Calculated properties

formula; symmetry; method; remark; result
Al3Cu7Ca2; P2/m; r²SCAN; -; single-crystal elastic constant C46 0.4 GPa
Al9Ga2La3; Immm; r²SCAN; -; "single-crystal elastic constant C44 59.4 GPa; single-crystal elastic constant C55 52.1 GPa; single-crystal elastic constant C66 61.4 GPa"
Tl3BS3; P21/m; r²SCAN; -; single-crystal elastic constant C46 2.5 GPa
Al2CaSi3O10; Cc; r²SCAN; -; "single-crystal elastic constant C44 32.8 GPa; single-crystal elastic constant C55 33.2 GPa; single-crystal elastic constant C66 27.2 GPa; single-crystal elastic constant C15 15.1 GPa; single-crystal elastic constant C25 -6.5 GPa; single-crystal elastic constant C35 6.0 GPa"
InHg2AgSe4; Cm; r2SCAN+rVV10; -; "single-crystal elastic constant C11 69.2 GPa; single-crystal elastic constant C12 35.0 GPa; single-crystal elastic constant C13 36.9 GPa; single-crystal elastic constant C22 62.3 GPa; single-crystal elastic constant C23 36.5 GPa; single-crystal elastic constant C33 59.3 GPa"
Ba2Co(OH)6; P21/c; r2SCAN+U; -; "single-crystal elastic constant C11 62.2 GPa; single-crystal elastic constant C12 36.3 GPa; single-crystal elastic constant C13 39.2 GPa; single-crystal elastic constant C22 53.4 GPa; single-crystal elastic constant C23 32.2 GPa; single-crystal elastic constant C33 76.4 GPa"
UTlH2Br8; P-1; r2SCAN+rVV10; -; "single-crystal elastic constant C11 15.5 GPa; single-crystal elastic constant C12 6.8 GPa; single-crystal elastic constant C13 5.2 GPa; single-crystal elastic constant C22 17.2 GPa; single-crystal elastic constant C23 10.0 GPa; single-crystal elastic constant C33 17.5 GPa"
InBiS3; Ama2; r2SCAN+rVV10; elastically unstable; "single-crystal elastic constant C11 116 GPa; single-crystal elastic constant C12 21.1 GPa; single-crystal elastic constant C13 28.3 GPa; single-crystal elastic constant C22 36.7 GPa; single-crystal elastic constant C23 8.8 GPa; single-crystal elastic constant C33 78.9 GPa"
Tutton salt Rb2Cu(SO4)2·6H2O; -; r²SCAN; -; "single-crystal elastic constant C11 43.0 GPa; single-crystal elastic constant C12 19.2 GPa; single-crystal elastic constant C13 25.7 GPa; single-crystal elastic constant C22 42.0 GPa; single-crystal elastic constant C23 16.0 GPa; single-crystal elastic constant C33 39.5 GPa"
Al5As3Se3; Pmm2; r²SCAN; -; "single-crystal elastic constant C11 118 GPa; single-crystal elastic constant C12 13.7 GPa; single-crystal elastic constant C13 35.8 GPa; single-crystal elastic constant C22 110 GPa; single-crystal elastic constant C23 34.3 GPa; single-crystal elastic constant C33 78.9 GPa"
CrAg2Te4; Imma; r2SCAN+rVV10; -; "single-crystal elastic constant C44 8.4 GPa; single-crystal elastic constant C55 11.0 GPa; single-crystal elastic constant C66 8.1 GPa"
NpSc2K2Se6; C2/m; r2SCAN+rVV10; -; "single-crystal elastic constant C44 18.4 GPa; single-crystal elastic constant C55 17.2 GPa; single-crystal elastic constant C66 28.6 GPa; single-crystal elastic constant C15 -6.5 GPa; single-crystal elastic constant C25 8.0 GPa; single-crystal elastic constant C35 0.4 GPa"